First-principles data

According to r2SCAN with HSE06 band edges, S on O's site in α-GaPO4 (P3121) (site 6c at 0.13 0.73 0.8) has a photoluminescence linewidth at room temperature for recombination of a conduction-band electron with the defect in charge state +1 of 0.71 eV. At the HSE06 level, La5Sn2O12 (C2/m) shows a calculated spin-resolved band gap (one channel) of 5.25 eV.